SnAl₂BeAs₄ (I4̄) by r2SCAN+rVV10 => bulk modulus B 74 GPa
fergusonite YNbO4 (C2/c) by DFT-r2SCAN => bulk modulus B 150 GPa
Nb₄PtS₈ (P6₃/mmc) by DFT-r2SCAN => bulk modulus B 92 GPa
ZrSbO₄ (P1̄) by DFT-r2SCAN => bulk modulus B 116 GPa
TaNbGe (P-62m) by PET-OMat-S (machine-learned potential) => bulk modulus B 187 GPa
CaGe4O9 (C2) by DFT-r2SCAN => bulk modulus B 127 GPa
Sr2Ni(PO4)2 (P21/c) by r2SCAN+U => bulk modulus B 77 GPa
parascandolaite (MgKF₃) by DFT-r2SCAN => bulk modulus B 78 GPa; vs measured: bulk modulus = 75.11 GPa (cubic perovskite, 293 K, adiabatic, from single-crystal elastic constants, ultrasonic pulse)
W2RhAg (I4/mmm) by MACE-MPA-0 (machine-learned potential) => bulk modulus B 267 GPa
V₇NbTe₈ (C2/m) by r2SCAN+rVV10 => bulk modulus B 71 GPa
TaBa₂O₄ (I4/mmm) by DFT-r2SCAN => bulk modulus B 124 GPa
V2Rh3Pd (Cmmm) by DFT-r2SCAN => bulk modulus B 242 GPa
rock-salt RaO by DFT-r2SCAN => bulk modulus B 68 GPa
Hg₂Cd₃MgTe₆ (P3m1) by MACE-MPA-0 (machine-learned potential) => bulk modulus B 33 GPa
InLa₂Te (R3̄m) by SevenNet-l3i5 (machine-learned potential) (remark: doubtful: it relaxed to a cell whose proportions differ from the given one's by over 8%) => bulk modulus B 36 GPa
Ruddlesden-Popper Fe₂Sr₃O₇ by DFT-r2SCAN => bulk modulus B 141 GPa
Ni4Sn5Ge3 (P-43m) by MACE-MPA-0 (machine-learned potential) => bulk modulus B 86 GPa
CuCaSF (P4/nmm) by DFT-r2SCAN => bulk modulus B 83 GPa
LaB6 (Pm-3m) by r2SCAN+D3 => bulk modulus B 184 GPa; vs measured: bulk modulus = 163.2 GPa (single crystal, 300 K, derived from measured elastic constants, sound velocity)
La3Al4Si6 (P-3m1) by DFT-r2SCAN => bulk modulus B 78 GPa
Al₂PdLa (Cmcm) by DFT-r2SCAN => bulk modulus B 81 GPa
CrFeIr6 (P4/mmm) by DFT-r2SCAN => bulk modulus B 306 GPa
RuAg₆F₁₂ (R3̄) by DFT-r2SCAN => bulk modulus B 49 GPa
MnBi₂Te₄ (R3̄m) by DFT-PBEsol => bulk modulus B 35 GPa
Lu₃GeS₂ (C2/c) by DFT-r2SCAN => bulk modulus B 90 GPa
GaInPAs (P3m1) by DFT-r2SCAN => bulk modulus B 70 GPa